Compound; Space group; Functional; Cell volume (Z = 2) [Å³]; Volume per atom [Å³]
C19H16O2; P2_1; r2SCAN+rVV10; 694.1; 9.380